{"formula": "tetragonal ordered Mg0.2Cd0.8Te", "sg": "I-4m2", "case": "300 K", "xc": "r2SCAN+rVV10", "lattice thermal conductivity (a) [W/(m K)]": 3.7, "lattice thermal conductivity (b) [W/(m K)]": 3.7, "lattice thermal conductivity (c) [W/(m K)]": 3.0}
{"formula": "MgZn3O4", "sg": "Pmn21", "case": "at 300 K", "xc": "r²SCAN", "lattice thermal conductivity [W/(m K)]": 28, "isotopically pure lattice thermal conductivity [W/(m K)]": 30, "lattice thermal conductivity in 100 nm grains [W/(m K)]": 12, "lattice thermal diffusivity [mm²/s]": 10, "isochoric heat capacity [MJ/(m³ K)]": 2.74, "heat capacity weighted anharmonic linewidth percent of frequency": 1.0}
{"formula": "monoclinic B2 Mn1 O4", "sg": "C2/c", "case": "300 K", "xc": "r2SCAN+U", "lattice thermal conductivity (a) [W/(m K)]": 7.6, "lattice thermal conductivity (b) [W/(m K)]": 10, "lattice thermal conductivity (c) [W/(m K)]": 15}
{"formula": "orthorhombic Ni1 O3 Se1", "sg": "Pnma", "case": "300 K", "xc": "r2SCAN+U", "lattice thermal conductivity (a) [W/(m K)]": 6.7, "lattice thermal conductivity (b) [W/(m K)]": 7.1, "lattice thermal conductivity (c) [W/(m K)]": 7.0}
{"formula": "orthorhombic B1 Cr3 O6", "sg": "Pnma", "case": "600 K", "xc": "r2SCAN+U", "lattice thermal conductivity [W/(m K)]": 15, "isotopically pure lattice thermal conductivity [W/(m K)]": 15, "lattice thermal conductivity in 100 nm grains [W/(m K)]": 9.2, "lattice thermal diffusivity [mm²/s]": 3.8, "isochoric heat capacity [MJ/(m³ K)]": 3.94, "heat capacity weighted anharmonic linewidth percent of frequency": 1.4}
{"formula": "orthorhombic O8 Ru3 Ti1", "sg": "Immm", "case": "600 K", "xc": "r²SCAN", "remark": "metallic, and in good metals electrons carry most of the heat; the lattice part leaves out scattering by electrons, so may be too high", "lattice thermal conductivity [W/(m K)]": 7.9, "isotopically pure lattice thermal conductivity [W/(m K)]": 7.9, "lattice thermal conductivity in 100 nm grains [W/(m K)]": 5.7, "lattice thermal diffusivity [mm²/s]": 2.2, "isochoric heat capacity [MJ/(m³ K)]": 3.60, "heat capacity weighted anharmonic linewidth percent of frequency": 3.2}
{"formula": "Ca3Al2N4", "sg": "C2/c", "case": "at 300 K", "xc": "r²SCAN", "lattice thermal conductivity [W/(m K)]": 5.8, "isotopically pure lattice thermal conductivity [W/(m K)]": 5.8, "lattice thermal conductivity in 100 nm grains [W/(m K)]": 4.0, "lattice thermal diffusivity [mm²/s]": 2.5, "isochoric heat capacity [MJ/(m³ K)]": 2.34, "heat capacity weighted anharmonic linewidth percent of frequency": 1.8}
{"formula": "rhombohedral Cd1 In1 P1 S1", "sg": "R3m", "case": "300 K", "xc": "r2SCAN+rVV10", "lattice thermal conductivity [W/(m K)]": 17, "isotopically pure lattice thermal conductivity [W/(m K)]": 18, "lattice thermal conductivity in 100 nm grains [W/(m K)]": 7.1, "lattice thermal diffusivity [mm²/s]": 11, "isochoric heat capacity [MJ/(m³ K)]": 1.50, "heat capacity weighted anharmonic linewidth percent of frequency": 0.63}
{"formula": "triclinic Ge2 Mg1 O5", "sg": "P-1", "case": "300 K", "xc": "r²SCAN", "lattice thermal conductivity (a) [W/(m K)]": 8.7, "lattice thermal conductivity (b) [W/(m K)]": 8.9, "lattice thermal conductivity (c) [W/(m K)]": 7.8}
{"formula": "kiddcreekite (Cu6SnWS8)", "case": "600 K", "xc": "r²SCAN", "lattice thermal conductivity [W/(m K)]": 3.0, "isotopically pure lattice thermal conductivity [W/(m K)]": 3.0, "lattice thermal conductivity in 100 nm grains [W/(m K)]": 1.8, "lattice thermal diffusivity [mm²/s]": 1.5, "isochoric heat capacity [MJ/(m³ K)]": 2.05, "heat capacity weighted anharmonic linewidth percent of frequency": 6.4}
{"formula": "SrCr2SnO6", "sg": "R3", "case": "at 300 K", "xc": "r2SCAN+U", "lattice thermal conductivity [W/(m K)]": 11, "isotopically pure lattice thermal conductivity [W/(m K)]": 11, "lattice thermal conductivity in 100 nm grains [W/(m K)]": 5.1, "lattice thermal diffusivity [mm²/s]": 4.1, "isochoric heat capacity [MJ/(m³ K)]": 2.74, "heat capacity weighted anharmonic linewidth percent of frequency": 1.3}
{"formula": "VSe4", "sg": "C2/c", "case": "at 300 K", "xc": "r2SCAN+rVV10", "lattice thermal conductivity [W/(m K)]": 3.2, "isotopically pure lattice thermal conductivity [W/(m K)]": 3.2, "lattice thermal conductivity in 100 nm grains [W/(m K)]": 2.2, "lattice thermal diffusivity [mm²/s]": 2.0, "isochoric heat capacity [MJ/(m³ K)]": 1.58, "heat capacity weighted anharmonic linewidth percent of frequency": 2.1}
{"formula": "monoclinic In1 Mn1 Se3 Y1", "sg": "P21/m", "case": "300 K", "xc": "r2SCAN+rVV10", "lattice thermal conductivity [W/(m K)]": 0.67, "isotopically pure lattice thermal conductivity [W/(m K)]": 0.67, "lattice thermal conductivity in 100 nm grains [W/(m K)]": 0.56, "lattice thermal diffusivity [mm²/s]": 0.46, "isochoric heat capacity [MJ/(m³ K)]": 1.45, "heat capacity weighted anharmonic linewidth percent of frequency": 4.7}
{"formula": "tetragonal O6 Ru1 Sb1 Sn1", "sg": "P42nm", "case": "600 K", "xc": "r²SCAN", "lattice thermal conductivity [W/(m K)]": 14, "isotopically pure lattice thermal conductivity [W/(m K)]": 14, "lattice thermal conductivity in 100 nm grains [W/(m K)]": 9.4, "lattice thermal diffusivity [mm²/s]": 4.3, "isochoric heat capacity [MJ/(m³ K)]": 3.28, "heat capacity weighted anharmonic linewidth percent of frequency": 1.7}
{"formula": "tetragonal Cu1 Ge1 Mn2 S4", "sg": "I-42m", "case": "300 K", "xc": "r²SCAN", "lattice thermal conductivity (a) [W/(m K)]": 2.5, "lattice thermal conductivity (b) [W/(m K)]": 2.5, "lattice thermal conductivity (c) [W/(m K)]": 2.4}
{"formula": "monoclinic Al2 Ba1 O8 Si2", "sg": "C2/c", "case": "600 K", "xc": "r²SCAN", "lattice thermal conductivity [W/(m K)]": 1.5, "isotopically pure lattice thermal conductivity [W/(m K)]": 1.5, "lattice thermal conductivity in 100 nm grains [W/(m K)]": 1.5, "lattice thermal diffusivity [mm²/s]": 0.61, "isochoric heat capacity [MJ/(m³ K)]": 2.52, "heat capacity weighted anharmonic linewidth percent of frequency": 5.5}
{"formula": "monoclinic P2 Se6 Sn2", "sg": "P21/c", "case": "300 K", "xc": "r2SCAN+rVV10", "lattice thermal conductivity (a) [W/(m K)]": 0.58, "lattice thermal conductivity (b) [W/(m K)]": 0.41, "lattice thermal conductivity (c) [W/(m K)]": 0.50}
{"formula": "monoclinic Ge1 Pd1 Se3", "sg": "C2/m", "case": "300 K", "xc": "r2SCAN+rVV10", "lattice thermal conductivity [W/(m K)]": 7.3, "isotopically pure lattice thermal conductivity [W/(m K)]": 7.7, "lattice thermal conductivity in 100 nm grains [W/(m K)]": 4.9, "lattice thermal diffusivity [mm²/s]": 4.6, "isochoric heat capacity [MJ/(m³ K)]": 1.59, "heat capacity weighted anharmonic linewidth percent of frequency": 0.81}
{"formula": "ZnZrF6", "sg": "R-3", "case": "at 300 K", "xc": "r²SCAN", "lattice thermal conductivity [W/(m K)]": 2.8, "isotopically pure lattice thermal conductivity [W/(m K)]": 2.8, "lattice thermal conductivity in 100 nm grains [W/(m K)]": 2.5, "lattice thermal diffusivity [mm²/s]": 1.2, "isochoric heat capacity [MJ/(m³ K)]": 2.41, "heat capacity weighted anharmonic linewidth percent of frequency": 4.8}
{"formula": "grumiplucite (Bi2HgS4)", "case": "300 K", "xc": "r2SCAN+rVV10", "lattice thermal conductivity (a) [W/(m K)]": 1.1, "lattice thermal conductivity (b) [W/(m K)]": 2.4, "lattice thermal conductivity (c) [W/(m K)]": 1.3}
{"formula": "orthorhombic O8 Rh1 Sr4 Ta1", "sg": "Cmmm", "case": "300 K", "xc": "r²SCAN", "lattice thermal conductivity [W/(m K)]": 3.0, "isotopically pure lattice thermal conductivity [W/(m K)]": 3.0, "lattice thermal conductivity in 100 nm grains [W/(m K)]": 2.5, "lattice thermal diffusivity [mm²/s]": 1.3, "isochoric heat capacity [MJ/(m³ K)]": 2.41, "heat capacity weighted anharmonic linewidth percent of frequency": 3.7}
{"formula": "triclinic Ba2 N3 P1", "sg": "P-1", "case": "600 K", "xc": "r²SCAN", "lattice thermal conductivity [W/(m K)]": 1.1, "isotopically pure lattice thermal conductivity [W/(m K)]": 1.1, "lattice thermal conductivity in 100 nm grains [W/(m K)]": 1.0, "lattice thermal diffusivity [mm²/s]": 0.51, "isochoric heat capacity [MJ/(m³ K)]": 2.19, "heat capacity weighted anharmonic linewidth percent of frequency": 6.8}
{"formula": "monoclinic O5 Sr1 Ti2", "sg": "C2", "case": "300 K", "xc": "r²SCAN", "lattice thermal conductivity [W/(m K)]": 1.9, "isotopically pure lattice thermal conductivity [W/(m K)]": 1.9, "lattice thermal conductivity in 100 nm grains [W/(m K)]": 1.8, "lattice thermal diffusivity [mm²/s]": 0.74, "isochoric heat capacity [MJ/(m³ K)]": 2.59, "heat capacity weighted anharmonic linewidth percent of frequency": 5.8}
{"formula": "orthorhombic O3 W1", "sg": "P212121", "case": "300 K", "xc": "r²SCAN", "lattice thermal conductivity [W/(m K)]": 7.8, "isotopically pure lattice thermal conductivity [W/(m K)]": 7.9, "lattice thermal conductivity in 100 nm grains [W/(m K)]": 6.4, "lattice thermal diffusivity [mm²/s]": 3.5, "isochoric heat capacity [MJ/(m³ K)]": 2.27, "heat capacity weighted anharmonic linewidth percent of frequency": 1.7}
{"formula": "wolframite-type InTaO4", "case": "600 K", "xc": "r²SCAN", "lattice thermal conductivity (a) [W/(m K)]": 6.1, "lattice thermal conductivity (b) [W/(m K)]": 4.6, "lattice thermal conductivity (c) [W/(m K)]": 7.5}
{"formula": "rhombohedral Ni1 O6 Sr3 Zn1", "sg": "R-3c", "case": "600 K", "xc": "r2SCAN+U", "lattice thermal conductivity [W/(m K)]": 2.4, "isotopically pure lattice thermal conductivity [W/(m K)]": 2.4, "lattice thermal conductivity in 100 nm grains [W/(m K)]": 2.1, "lattice thermal diffusivity [mm²/s]": 0.80, "isochoric heat capacity [MJ/(m³ K)]": 3.06, "heat capacity weighted anharmonic linewidth percent of frequency": 5.4}
{"formula": "wurtzite-derived ZnTiN2", "case": "300 K", "xc": "r²SCAN", "lattice thermal conductivity (a) [W/(m K)]": 25, "lattice thermal conductivity (b) [W/(m K)]": 25, "lattice thermal conductivity (c) [W/(m K)]": 25}
{"formula": "alpha-BeCl2", "sg": "Ibam", "case": "600 K", "xc": "r2SCAN+rVV10", "lattice thermal conductivity [W/(m K)]": 2.1, "isotopically pure lattice thermal conductivity [W/(m K)]": 2.1, "lattice thermal conductivity in 100 nm grains [W/(m K)]": 1.9, "lattice thermal diffusivity [mm²/s]": 1.2, "isochoric heat capacity [MJ/(m³ K)]": 1.80, "heat capacity weighted anharmonic linewidth percent of frequency": 7.5}
{"formula": "orthorhombic Er2 O4 Se1 Si1", "sg": "Pbcm", "case": "600 K", "xc": "r²SCAN", "lattice thermal conductivity (a) [W/(m K)]": 1.4, "lattice thermal conductivity (b) [W/(m K)]": 2.1, "lattice thermal conductivity (c) [W/(m K)]": 1.3}
{"formula": "hexagonal Al2 P2 Sr1", "sg": "P63/mmc", "case": "300 K", "xc": "r²SCAN", "lattice thermal conductivity (a) [W/(m K)]": 13, "lattice thermal conductivity (b) [W/(m K)]": 13, "lattice thermal conductivity (c) [W/(m K)]": 8.8}
{"formula": "orthorhombic Ba1 F4 Ge1 O1", "sg": "Pbcm", "case": "300 K", "xc": "r²SCAN", "lattice thermal conductivity (a) [W/(m K)]": 1.6, "lattice thermal conductivity (b) [W/(m K)]": 2.0, "lattice thermal conductivity (c) [W/(m K)]": 3.8}
{"formula": "MnZr(BO3)2", "sg": "R-3", "case": "at 300 K", "xc": "r2SCAN+U", "lattice thermal conductivity [W/(m K)]": 6.5, "isotopically pure lattice thermal conductivity [W/(m K)]": 6.7, "lattice thermal conductivity in 100 nm grains [W/(m K)]": 4.7, "lattice thermal diffusivity [mm²/s]": 2.6, "isochoric heat capacity [MJ/(m³ K)]": 2.56, "heat capacity weighted anharmonic linewidth percent of frequency": 1.7}